Simulation summary

Ti8GeSi7 [P-1] was studied in r²SCAN, quasi-harmonic to first order, where its r2SCAN lattice thermal expansion coefficient (1/a)(da/dT) at room temperature equals 8.6 ×10⁻⁶ K⁻¹, its α$_b$ (300 K, r2SCAN) equals 8.5 ×10⁻⁶ K⁻¹ and its thermal expansion coefficient along the c axis at room temperature calculated with r2SCAN equals 7.8 ×10⁻⁶ K⁻¹.